Hf4GaSnN2 (P-6m2), Ta(Hf) (site 2 of 2), site fraction 1/16 by rev-vdW-DF2 → density of states within about 0.4 eV of the Fermi energy 0.378 states/eV per atom
CdAl4Sb4S (R3m), self-trapped hole by r2SCAN+rVV10 (remark: no self-trapped carrier was found) → polaron stabilization energy 0.00 eV
Bi2ZrTiO7 (100) surface (P41) by DFT (r2SCAN) → surface ionisation energy 6.16 eV
Pd4In3Ga4 (Immm) by DFT (r2SCAN) → R(450 nm) 62 %, R(550 nm) 61 %, R(633 nm) 65 %, R(650 nm) 67 %
Ca2V2Ni11Pd (I4/mmm) by SevenNet-0 (machine-learned potential) → formation energy from the elements -0.05 eV/atom
RhIn2 (P4/mmm) by hybrid DFT (HSE06) → lowest zone-centre optic mode frequency (negative when imaginary) 81.87 1/cm
Cu(SO4)2 (C2/m) by r2SCAN+rVV10 → hull distance 146 meV atom⁻¹, cohesive energy 4.00 eV/atom, density ρ 3.07 g/cm³
K4CuAgSb2 (C2/m) by r2SCAN+rVV10 shifted to the HSE06 gap → index of refraction for b-polarized light (589 nm) 2.74, refractive index (589 nm, 38° from c) 3.44, principal refractive index at 589 nm (36° from a) 3.50
C4H7KO6 (Cc) by r2SCAN and r2SCAN+rVV10 → high-frequency relative permittivity 2.35, ionic dielectric constant 2.21, refractive index n 1.53, birefringence 0.089, normal-incidence reflectivity from ε_∞ 0.044, high-frequency polarizability α_∞ 12.8 Å³ per formula unit
ScRh3Ge2 (P63/mmc) by DFT (r2SCAN) → reflectance dip wavelength 440 nm, reflectance at the dip 43 %
LaCu5Au7 (Imm2) by DFT (r2SCAN) → ε_1 at 633 nm -11, imaginary permittivity ε″ at 633 nm 14
KBePO4 (Pna21) by DFT (r2SCAN) → largest component of the Pockels tensor 0.85 pm/V, largest EO figure of merit n³r 3.17 pm/V, largest n³r divided by the dielectric constant along the field 0.46 pm/V
Ca2Mg3In2 (C2/m) by DFT (r2SCAN) → calculated energy band gap 0.00 eV
Ca7Mg2N6 (C2/m) by DFT (r2SCAN) → Ca root mean square displacement (1D RMSD) at 298 K 0.100 Å, Mg root mean square displacement (1D RMSD) at 298 K 0.084 Å, N root mean square displacement (1D RMSD) at 298 K 0.097 Å
MgTi2O2(PO4)2 (P21/c) by DFT (r2SCAN) → c_V(298 K) 0.714 J/(g K)
MgCd2Te3 (Cc), Cd on Te's site, site 4a at 0.38 0.42 0.13, in the growth that favours it most by r2SCAN+rVV10 with HSE06 band edges (remark: further charges may be stable) → defect formation energy at the valence band maximum (q = +2) 0.50 eV, defect formation energy at the valence band maximum (q = +1) 1.60 eV, defect formation energy at the valence band maximum (q = 0) 2.54 eV, defect formation energy at the valence band maximum (q = -1) 4.74 eV, defect formation energy at the valence band maximum (q = -2) 6.84 eV, defect formation energy at the valence band maximum (q = -3) 9.86 eV
Rh2Al3In3 (Pmc21), at a pressure of 6 GPa by v2-sregTM → density of states within about 0.4 eV of the Fermi energy 0.347 states/eV per atom
Mg3Au2Zn2 (Cmmm) by DFT (r2SCAN) → imaginary dielectric function ε_2 (interband only) at 0.5 eV 98, imaginary dielectric function ε_2 (interband only) at 0.75 eV 64, imaginary dielectric function ε_2 (interband only) at 1 eV 49, imaginary dielectric function ε_2 (interband only) at 1.25 eV 30, imaginary dielectric function ε_2 (interband only) at 1.5 eV 22, imaginary dielectric function ε_2 (interband only) at 2 eV 15
Ag4TeSe (Amm2) by hybrid DFT (HSE06) → calculated energy band gap 0.00 eV
Pd3PtCu (P21/m) by DFT (r2SCAN) → electric field gradient (EFG) V_zz at copper nuclei 0.36 ×10²¹ V/m², η_Q(Cu) 0.68, abs(C_Q) for Cu 1.91 MHz, highest-frequency Cu NQR line 1.02 MHz
PmSeCl (P21/m) by r2SCAN+rVV10 → average electron effective mass 1.20 mₑ
C5H9N2O8Yb (C2221) by r2SCAN+rVV10 → magnitude of m_s(Yb) with SOC 0.87 Bohr magnetons, total spin moment M_spin with spin–orbit coupling (SOC) 0.92 μB per formula unit
ε-bismuth oxide, S(O), Wyckoff site 8e at 0.13, 0.06, 0.83, growth conditions giving the lowest defect formation energy by r2SCAN with HSE06 band edges → defect formation energy at the valence band maximum (q = +4) -2.01 eV, defect formation energy at the valence band maximum (q = +3) -2.09 eV, defect formation energy at the valence band maximum (q = +2) -1.39 eV, defect formation energy at the valence band maximum (q = 0) 1.13 eV, defect formation energy at the valence band maximum (q = -1) 4.56 eV, defect formation energy at the valence band maximum (q = -2) 7.48 eV
Ra2ZnSeO6 (Fm-3m) by HISS+SOC → lowest zone-centre optic mode frequency (negative when imaginary) 65.29 1/cm